First-principles data

compound & space group & functional & result \\
\hline
MgNbOsGa & F-43m, cubic & PBEsol & unit cell volume (Z = 4) 243.4 Å³; volume per atom 15.21 Å³ \\
SrZrRuO6 & P-31c & r2SCAN & unit cell volume (18 atoms) 260.5 Å³; volume per atom 14.47 Å³ \\
Zn2SSe & I-42m, tetragonal & MACE-MPA-0+D3(BJ) (machine-learned potential) & unit cell volume (32 atoms) 675.0 Å³; volume per atom 21.09 Å³ \\
BaRaPd2O6 & P3m1, trigonal & r2SCAN+D3(BJ) & unit cell volume 152.2 Å³; number of atoms in the cell 10 \\